Computed values

MgZn3Se4 (I-42m) by DFT (r2SCAN) → bulk modulus K 61 GPa